Crystal; Functional; First-neighbor distance r(Ti–C) [Å]; First-neighbor distance r(Ti–Al) [Å]
perovskite Ti₃AlC; r²SCAN; 2.08; 2.95